Calculated properties

We ran GGA-PBE on Al3 N4 Sc1 [Cc, No. 9] and found that its unit cell volume is 369.9 Å³, its number of formula units Z is 4 and its volume per atom is 11.56 Å³.
We ran r2SCAN+rVV10 on GeH2 [Pnma] and found that its volume of the conventional unit cell (12 atoms) is 162.0 Å³ and its volume per atom is 13.50 Å³.
When Co1 Ga1 Ge1 Lu1 [Cmcm, No. 63] is calculated with r²SCAN, the unit cell volume (Z = 4) is 271.4 Å³.
We ran optB88-vdW on B4 C1 Cl6 O1 [R3m, No. 160] and found that its unit cell volume (hexagonal axes, Z = 3) is 737.6 Å³ and its volume per atom is 20.49 Å³.